Simulation summary

- Sc₄Sb₃Te (Cmmm, No. 65), V_Sb× (site 1 of 2), 32 atoms per supercell: WC density of states within about 0.4 eV of the Fermi level 0.453 states/eV per atom
- Cs3Na3P2 (P3m1): MACE-MPA-0 (machine-learned potential) shear modulus (Hill average) 6.60 GPa, Young's modulus (Hill average) 16.62 GPa, elastic constant C11 32.36 GPa, elastic constant C12 9.21 GPa, elastic constant C13 4.46 GPa, elastic constant C33 13.50 GPa
- sodium nickel molybdenum oxide Na₂Ni₂Mo₃O₁₂ (Pna2₁, No. 33), elements: metals: r2SCAN+U energy of the cheapest swap of two unlike atoms 0.12 eV
- rubidium potassium zinc antimonide RbKZn₂Sb₂ (P3̄m1, No. 164): r2SCAN+rVV10 mean Bader basin volume (Rb) 30.1 Å³, mean Bader basin volume (K) 22.6 Å³, mean Bader basin volume (Zn) 23.0 Å³, mean Bader basin volume (Sb) 45.6 Å³
- Zn2TeSe (I-42d), electrons: r2SCAN + spin-orbit coupling highest power factor over relaxation time (300 K) 1.4 ×10¹⁰ W/(m K² s), highest power factor over relaxation time (600 K) 3.7 ×10¹⁰ W/(m K² s), highest power factor over relaxation time (900 K) 9.7 ×10¹⁰ W/(m K² s)
- rhombohedral BiAlO3 (R3c), Cl on O's site: HSE06 hybrid DFT (remark: further charges may be stable) transition level above valence band (+1/0) 4.14 eV, transition level below conduction band (+1/0) 0.00 eV
- scandium hafnium vanadium oxide Sc₂HfVO₆ (R3, No. 146): r2SCAN+U and HSE06 highest polar longitudinal frequency 711 cm-1
- Zr-Fe-Au compound ZrFe₄Au (F4̄3m, No. 216), -1% equibiaxial strain in (001): HSE06 hybrid DFT volume 14.6 Å³/atom
- yttrium mercury selenide Y₅HgSe₄ (I4/m, No. 87): r2SCAN+rVV10 calculated band gap with spin-orbit coupling 0.00 eV
- delafossite ScCuO2 (R-3m): rigid-ion Morse (force field) lowest optical phonon at the zone centre (negative if imaginary) -41.03 cm⁻¹
- V-Ni-Al compound VNi₂Al (P4/mmm, No. 123), +2% equibiaxial strain in (001): r2SCAN meta-GGA (remark: without LO-TO splitting) highest zone-center phonon frequency 333 cm-1
- LiLa2O3H (Immm), (010) surface, 3.7 Å film: N12-SX calculated band gap 4.24 eV
- Sr-Mg-Al compound SrMg₃Al (P2₁/m, No. 11): r2SCAN meta-GGA shear modulus 21.3 GPa, Young's modulus 52.7 GPa, Poisson ratio 0.24, density 2.28 g/cm³, hydrostatic bulk modulus 33.2 GPa, universal anisotropy index 0.73
- lanthanum silver selenide LaAg₃Se₃ (R3̄, No. 148), negative charge carriers (e⁻): r2SCAN + spin-orbit coupling Seebeck coefficient at 300 K (doping 1e+18 per cm³) -293 μV/K, Seebeck coefficient at 300 K (doping 1e+19 per cm³) -122 μV/K, Seebeck coefficient at 300 K (doping 1e+20 per cm³) -34 μV/K
- In4AlN5 (R3m), -4.5% uniaxial strain along [1-100], other dimensions held: GGA-PBEsol lowest optical phonon at the zone centre (negative if imaginary) 49.51 cm⁻¹
- zirconium titanium iron arsenide Zr₂TiFe₄As₄ (Pm, No. 6): r2SCAN meta-GGA net magnetic moment 0.00 μB/atom
- rhodium(001)/Hf-terminated strontium hafnate (101): r2SCAN+rVV10 (remark: this method failed a lab check: a work of adhesion's change between two substrates) work of separation 1.86 J/m², work of adhesion (at most twice the metal's surface energy) 1.86 J/m², contact angle 113 degrees
- Sr-Al-Bi compound Sr₆Al₂Bi (Immm, No. 71): r2SCAN meta-GGA volume 39.7 Å³/atom
- β-BaZrF₆, Zrᵢ: r2SCAN with HSE06 band edges (remark: further charges may be stable) emission width at 300 K (hole capture at charge +3) 0.79 eV
- Sr-Ir compound Sr₄Ir (Fdd2, No. 43): r2SCAN meta-GGA (remark: metallic, and in good metals electrons carry most of the heat) bulk over shear modulus 1.83, longitudinal sound speed 2.73 km/s, transverse sound speed 1.54 km/s, mean sound speed 1.71 km/s, Debye temperature 143 K, minimum lattice thermal conductivity 0.26 W/(m K)
- La-Pd-Al compound LaPd₂Al₂ (P4/nmm, No. 129), Ag_Pd (4-fold site), 1-in-16 replacement: mBEEF (remark: doubtful: it includes the strain energy of another functional's geometry) substitution energy 1.35 eV
- HoZnPO (R3̄m, No. 166): r2SCAN meta-GGA field gradient Vzz (Zn) 3.73 ×10²¹ V/m², field gradient's asymmetry (Zn) 0.00, quadrupole coupling size (Zn) 11.0 MHz, highest NQR line (Zn) 3.30 MHz
- magnesium zinc beryllium oxide MgZn₂BeO₄ (Pmn2₁, No. 31), temperature: 300: HSE06 hybrid DFT lattice thermal conductivity in its best direction at 300 K by the Boltzmann equation in HSE06 24.14 W/(m K), mean lattice thermal conductivity with one isotope of each element at 300 K by the Boltzmann equation in HSE06 23.41 W/(m K), share of the heat-carrying phonons' scattering that is by four-phonon collisions at 300 K by the Boltzmann equation in HSE06 4.0 %, free path beyond which half of the heat is carried at 300 K by the Boltzmann equation in HSE06 134.2 nm, lattice thermal conductivity along a at 300 K by the Boltzmann equation in HSE06 24.14 W/(m K), lattice thermal conductivity along b at 300 K by the Boltzmann equation in HSE06 19.27 W/(m K)
- Hf-Ni-Ga compound HfNi₆Ga (P4/mmm, No. 123): r2SCAN meta-GGA states at Fermi level with spin-orbit coupling 0.55 per eV per atom
- silver tin vanadium oxide AgSnVO₅ (C2/c, No. 15), hole transport: HSE06 + spin-orbit coupling (remark: The holes are so heavy that they may hop rather than move in bands, which the calculation assumes) highest power factor over relaxation time (300 K) 13 ×10¹⁰ W/(m K² s), highest power factor over relaxation time (600 K) 13 ×10¹⁰ W/(m K² s), highest power factor over relaxation time (900 K) 11 ×10¹⁰ W/(m K² s)
- strontium oxide SrO₂ (C2/c, No. 15): r2SCAN meta-GGA elastic constant (C11) 155 GPa, elastic constant (C12) 47.9 GPa, elastic constant (C13) 55.7 GPa, elastic constant (C22) 113 GPa, elastic constant (C23) 49.7 GPa, elastic constant (C33) 140 GPa
- stannite Cu₂HgGeTe₄ (001): r2SCAN+rVV10 surface ionization energy 4.78 eV
- yavapaiite-type BaGe(PO4)2 (C2/m), holes: HSE06 + spin-orbit coupling Seebeck coefficient at 900 K (doping 1e+18 per cm³) 788 μV/K, Seebeck coefficient at 900 K (doping 1e+19 per cm³) 589 μV/K, Seebeck coefficient at 900 K (doping 1e+20 per cm³) 391 μV/K, Seebeck coefficient at 900 K (doping 1e+21 per cm³) 194 μV/K
- In₂BP₃O₁₂ (P6₃/m, No. 176): revTPSS calculated band gap 4.25 eV
- C18H12Br2MnN6 (P-1): r2SCAN + spin-orbit coupling orbital moments (spins along [−0.87 1 0.37], Mn) 0.008 μB, orbital moments (spins along [1 0.70 0.35], Mn) 0.004 μB
- Ag3AlS3 (P21/c): r2SCAN meta-GGA mean Bader basin volume (Ag) 19.6 Å³, mean Bader basin volume (Al) 5.2 Å³, mean Bader basin volume (S) 26.3 Å³
- Mg-Ag-Zn compound MgAg₆Zn₁₂ (R3̄m, No. 166): r2SCAN meta-GGA permittivity at 633 nm (ε1) -14, permittivity at 633 nm (ε2) 34